Computed values

* CaAg5Sn2 in Immm, 119Sn Mössbauer spectroscopy: r2SCAN tin isomer shift referenced to SnO2 or CaSnO3 1.95 mm/s, Mössbauer quadrupole splitting of tin -0.61 mm/s, electric field gradient (EFG) Vzz at tin nuclei 6.47 ×10²¹ V/m², electric field gradient asymmetry η at the tin nucleus 0.95
* FeB-type HfSi in Pnma: BLYP formation enthalpy -0.57 eV per atom; vs measured: formation enthalpy = -34 kcal/mol (298 K, listed as formation energy)
* CdTe (110) (F-43m) on LaVO4 (001) (P21/c): r²SCAN+rVV10 with HSE06 band edges valence-band edge of CdTe above that of LaVO4 3.19 eV, conduction-band edge of CdTe above that of LaVO4 -0.63 eV
* stannite-type Cu2HgSnTe4, mobile electrons: HSE06 with spin–orbit coupling thermopower S with 1e+18 carriers/cm³ at 600 K -155 μV/K, thermopower S with 1e+19 carriers/cm³ at 600 K -215 μV/K, thermopower S with 1e+20 carriers/cm³ at 600 K -87 μV/K
* VNiPd in Pmmm: r2SCAN orbital-resolved DOS at EF for V 3d (eV⁻¹ per V atom) 1.04, orbital-resolved DOS at EF for Ni 3d (eV⁻¹ per Ni atom) 0.57, orbital-resolved DOS at EF for Pd 4d (eV⁻¹ per Pd atom) 0.22
* TlAgHgTe2 in C2/m: r²SCAN+rVV10 6s orbital population per Tl atom (occupied states) 1.9, occupied Tl 6s band center relative to the valence band maximum -5.17 eV, 6p orbital population per Tl atom (occupied states) 1.2, 4d orbital population per Ag atom (occupied states) 9.9, occupied Ag 4d band center relative to the valence band maximum -4.08 eV, 5d orbital population per Hg atom (occupied states) 9.9
* Ti3VC2As2 in P3m1: r2SCAN bare plasma frequency ωpl 2.95 eV, rms Fermi velocity ⟨v_F²⟩^(1/2) 2.64 ×10⁵ m/s, product of electrical resistivity ρ and carrier mean free path λ 16.2 ×10⁻¹⁶ Ω m², minimum plasma frequency 2.89 eV, maximum Drude plasma frequency 3.08 eV, resistivity × MFP along the best axis 14.4 ×10⁻¹⁶ Ω m²
* Eu2GeB2O8 in Pbcn: r2SCAN effective mass of electrons 16.00 mₑ
* Sr3YRhO6 in R-3c: HSE06 electronic contribution to the dielectric constant 4.10, n 2.03, birefringence Δn 0.158, normal-incidence reflectivity from ε∞ 0.115, αe 19.0 Å³ per formula unit
* hexagonal Y2O3 in P-3m1, (0001) biaxial strain, ε = +1.6%: HSE06 computed minimum vertical band gap 5.988 eV; vs measured: unstrained Y2O3 (Ia-3): band gap = 5.6 eV (approximate)
* RbK2AgBr4 in Cmcm: r²SCAN+rVV10 4p orbital population per Rb atom (occupied states) 6.0, occupied Rb 4p band center relative to the valence band maximum -9.61 eV, 3p orbital population per K atom (occupied states) 6.0, occupied K 3p band center relative to the valence band maximum -11.91 eV, 4d orbital population per Ag atom (occupied states) 9.9, occupied Ag 4d band center relative to the valence band maximum -1.96 eV
* RbCuAl(PO4)2 in P21/c: r²SCAN shifted to the HSE06 gap principal index of refraction at λ = 589 nm with vibration direction 37° from c 1.61, n (E ∥ b, λ = 589 nm) 1.63, n(589 nm) at 27° from the a axis 1.65
* EuRh6Si4 in P-6m2: r2SCAN optical dielectric constant (real part, 633 nm) 4.0, imaginary relative permittivity (2nk) at 633 nm 23
* Ti7NbN8 in Fm-3m: r2SCAN single-crystal elastic constant C11 630 GPa, single-crystal elastic constant C12 136 GPa, single-crystal elastic constant C44 168 GPa
* CuMgZnF6 in P42nm, (101) surface, ending in F over Zn, F and F, from the bulk band edges: HSE06 surface IP 8.74 eV
* Zn2Mn3O8 in P63mc: r²SCAN+U mean atomic volume 10.2 Å³ per atom